Crystal	Functional	Result
ZrSi2-type HfGe<sub>2</sub>	r²SCAN	conventional cell volume 213.5 Å³; number of formula units Z 4; volume per atom 17.79 Å³
alpha-SrAl<sub>2</sub>O<sub>4</sub>	r2SCANh	cell volume V (28 atoms) 381.1 Å³